DFT results

Within r2SCAN meta-GGA, KBiTi<sub>2</sub>O<sub>6</sub> in Pmm2 is found to have a volume of 13 Å³ per atom. Within DFT (PBEsol), Ta5W in P4/mmm is found to have a volume of 17 Å³ per atom.